Calculated properties

CaNiSnGe2 (space group I4mm) was studied in r²SCAN, where its conventional cell volume (Z = 2) equals 200.2 Å³ and its volume per atom equals 20.02 Å³.